Simulation summary

| formula | symmetry | case | functional | remark | result |
|---|---|---|---|---|---|
| tetragonal Al₂NiSc₃ | P4/mmm, #123 | - | r²SCAN | - | dip position in the reflection spectrum 440 nm; reflectance at the local minimum of the reflection spectrum 47 % |
| amorphous B₃₇H₃₀N₂₅C₈ (ρ = 2.038 g/cm³) | - | - | r2SCAN+rVV10 | a learned potential made the glass | scalar pressure P 4.8 GPa |
| monoclinic Ca₂RhSn₂ | C2/m, #12 | - | r²SCAN | - | real part of the dielectric function at 633 nm -0.08; ε_2 at 633 nm 14 |
| ScMg2Cu | Cmcm | - | r²SCAN | - | 3d orbital population per Sc atom (occupied states) 2.0; scandium 3d band centre (filled states only, Fermi level at zero) -1.33 eV; 3d orbital population per Cu atom (occupied states) 9.8; copper 3d band centre (filled states only, Fermi level at zero) -3.37 eV |
| TaNb2B6 | P6/mmm | - | r²SCAN | - | hyperbolic bandwidth 0.00 eV; interband ε_2 averaged over 800–2500 nm 27 |
| rhombohedral CdO₆SnTl₂ | R3, #146 | - | r2SCAN+SOC | - | spin-splitting energy ΔE (VB) 47 meV; conduction-electron spin splitting 0.00 meV; conduction-band spin-splitting coefficient α 0.07 eV Å |
| hexagonal CoSb₂Zr₆ | P6̄2m, #189 | - | r²SCAN | - | small-sphere absorption in water over the 400–700 nm range 15 μm²/μm³; small-sphere absorption in water over the 700–1350 nm range 4.7 μm²/μm³ |
| pyrite-type MgSe2 | Pa-3 | - | diffusion Monte Carlo on cohesion (with LDA's fixed nodes, against r2SCAN+rVV10) | - | DMC correction to the cohesive energy -0.17 eV atom⁻¹ |
| monoclinic CdClI | P2₁/m, #11 | - | rev-vdW-DF2 | - | heat of formation -1.0 eV atom⁻¹ |
| tetragonal NbPd₇ | I4/mmm, #139 | - | r²SCAN | - | ρλ along the worst axis 17.6 ×10⁻¹⁶ Ω m² |
| PdTe₂/single-layer SnSe | - | - | r2SCAN+rVV10 with HSE06 band edges | this method failed a lab check: a barrier's change between two contacts, against spectra | electron barrier height 1.099 eV; hole barrier height 0.446 eV |
| tetragonal Ni₆SnTa | P4/mmm, #123 | -1% biaxial strain in the (110) plane | PBEsol | - | cell volume per atom 12 Å³/atom |
| tetragonal BaMnPr₂S₅ | I4/mcm, #140 | (001) slab, terminated by half a plane of S, with Pr₂S beneath, from the bulk band edges | HSE06 | 4f levels left out | surface EA 4.5 eV |
| orthorhombic OsPSb | Pmn2₁, #31 | - | r²SCAN | - | theoretical minimum direct energy gap 0.70 eV |
| monoclinic AcBiCs₂Se₄ | P2/m, #10 | - | r2SCAN shifted to the HSE06 gap+SOC | - | theoretical E_onset − E_g 0.30 eV; E_onset (direct absorption, α = 10/μm) 2.40 eV; direct optical absorption coefficient α at λ = 589 nm 0.98 per μm; ideal PCE at 0.5 μm absorber thickness (direct transitions only) 16.9 % |
| monoclinic Ca₃RhZn₃ | C2/m, #12 | - | r²SCAN | - | unscreened free-carrier plasma energy ħω_p 3.33 eV; lowest of the three principal unscreened plasma energies 2.48 eV; ħω of the lowest plasmon 10.88 eV; localised surface plasmon Q factor (−ε_1/ε_2) for 633 nm light 0.66; solar absorptance α_s (opaque) 34 %; visible light transmittance of a 10 nm film 37 % |